DFT-r2SCAN gives GeNBr (Pca2₁) a ρ of 4.24 g/cm^3, an energy above the convex hull of competing phases of -3 meV atom⁻¹ and a cohesive energy Ec of 3.72 eV per atom. DFT-r2SCAN gives Y4ScNi2Bi (I4/mcm) a ρ of 6.18 g/cm^3, a cohesive energy Ec of 4.50 eV per atom and a total DOS at the Fermi energy of 0.87 per eV per atom. DD-RSH-CAM with spin-orbit coupling gives CdCl2-type CdBr2 (R-3m) a theoretical band gap of 5.21 eV. Experiment gives it a band gap of 4.47 eV. DFT-r2SCAN gives MoNb₂ (P3̄m1) a lowest optical-branch frequency at the BZ center (negative for an imaginary mode) of 171.8 cm^-1, a ρph(300 K) in the ab plane of 8.998 μΩ cm, a phonon-limited electrical resistivity ρc at room temperature of 9.091 μΩ cm, an electron-phonon coupling parameter of 0.560 and a conduction-electron mean free path at room temperature of 6.967 nm. r2SCAN+rVV10, from the Fermi surface gives Al₂Zn₁₀Sc (Immm) an average Drude plasma frequency of 5.05 eV. r2SCAN+rVV10, from the Fermi surface gives ZrTe₃ (P2₁/m) an average Drude plasma frequency of 3.30 eV. DFT-r2SCAN predicts that PbSr₄O₅ (I4/m) has an E_f of -2.61 eV per atom. PBEsol+DMFT at 600 K with a fixed double counting predicts that L12 Ni₃Fe (Pm3̄m) (double counting: fixed, kelvin: 600) has a minimum of the magnetic-ion character at the VBM and at the CBM (DMFT, 0 if gapless or if the gap is set by a wide band) of 0.0 %. DFT-r2SCAN predicts that β-CsCl has a Voigt–Reuss–Hill shear modulus of 6.23 GPa, a Young's modulus (Voigt–Reuss–Hill average) of 16.40 GPa, a c11 of 34.79 GPa, a c12 of 4.81 GPa and a c44 of 3.14 GPa. In experiments on CsCl (cubic, Pm-3m), the shear modulus is 10 GPa (293 K, polycrystal average from single-crystal data) and the Young's modulus is 25 GPa (polycrystal, 293 K). DFT-r2SCAN predicts that K2Cu9S7 (Imm2) has a ρ of 4.66 g/cm^3, an energy above the convex hull of competing phases of 9 meV atom⁻¹, a cohesive energy Ec of 3.68 eV per atom and a total DOS at the Fermi energy of 0.52 per eV per atom. PBE+D3(BJ) gives a two-dimensional structure of MoSSe (P3̄m1) (1L) a cleavage energy of 0.54 J/m^2. DFT-PBE predicts that a (010)-oriented surface of Nb₂TiZrN₄ (C2/m) (6.3 Å thick film) has an average distance from each atom to its closest neighbor of 2.060 Å, a film thickness (nucleus to nucleus) of 4.694 Å and a shortest interatomic distance d_min of 1.953 Å. DFT-PBEsol gives Ni₂LiSi (Fm3̄m) (remark: without LO-TO splitting) a highest-frequency Γ mode without LO–TO splitting of 519 cm^-1. RPBE gives a (101̄3)-oriented surface of TcW₄P₅ (P6̄m2) a ΔE_N (RPBE) of -0.81 eV. DFT-r2SCAN gives ScGeTe (P4/nmm) (non-spin-polarized) an E_f of -0.86 eV per atom. DFT-PBE predicts that Ru₃Cu (P4/mmm) has a volume of 13.4 Å^3/atom. DFT-r2SCAN predicts that CrAlO₃ (R3c) has a TDDFT absorption depth at 30.4 nm of 15.8 nm, a TDDFT absorption depth at 58.4 nm of 5.3 nm, a TD-DFT reflectivity R at λ = 30.4 nm of 1.21 % and a TD-DFT reflectivity R at λ = 58.4 nm of 18.1 %. DFT-r2SCAN gives CaNa₂B₂O₅ (C2) an E_f of -2.49 eV per atom. r2SCAN+rVV10 predicts that Bi₂Te₃ (C2/m) has a weight loss as tellurium in the first decomposition step of 23.9 %. PW91 predicts that 2H-ZnSe has an E_f of -0.72 eV per atom. In experiments on ZnSe (F-43m), the formation enthalpy is -163 kJ/mol (298 K). r2SCAN+rVV10 gives TaScCN (P4/nmm) a volume of 11.1 Å^3/atom. PBEsol+DMFT at 600 K with a fixed double counting predicts that Fe₅Ta₃B₂ (P4/mbm) (double counting: fixed, kelvin: 600) has a minimum of the magnetic-ion character at the VBM and at the CBM (DMFT, 0 if gapless or if the gap is set by a wide band) of 0.0 %. r2SCANh predicts that Pa₂RbCsSe₆ (Fm3̄m) has a theoretical min. direct gap of 1.57 eV and a ρ of 5.78 g/cm^3. DFT-r2SCAN gives CoLiCsF₄ (F4̄3m) a site magnetic moment (max.) of 2.47 μB, a spontaneous magnetization of 0.23 T and an energy by which FM order is favored over the best competing order of 0.0 meV per magnetic atom. DFT-r2SCAN predicts that Ca2GaNbO6 (R3) has a volume of 11.6 Å^3/atom. DFT-r2SCAN gives Ni₅Ca (P6/mmm) an E_f of -0.08 eV per atom. DFT-PBE gives Ru₃Nb₂Ge₂ (R3m) a ρ of 9.33 g/cm^3 and a cohesive energy Ec of 6.35 eV per atom. DFT-r2SCAN gives Ca₃NaSiSb (Pmc2₁) a ρ of 2.85 g/cm^3, an energy above the convex hull of competing phases of 63 meV atom⁻¹ and a cohesive energy Ec of 3.14 eV per atom. r2SCAN+rVV10 gives NbAgS₂ (P6₃/mmc) a volume of 18.9 Å^3/atom. r2SCAN+rVV10 predicts that LiCaP (P4/nmm) has a magnetization M of 0.00 μB per atom. MEAM (force field) gives fluorite-type PtAl2 (Fm-3m) (+3% biaxial strain in the (110) plane) a lowest optical-branch frequency at the BZ center (negative for an imaginary mode) of 300.4 cm^-1. PBE+U linear response gives FeCoCa₂O₆ (P2₁/c) (transition: Curie) a Curie-Weiss temperature from linear response of 544 K and a magnon bandwidth from linear-response theory of 207 meV.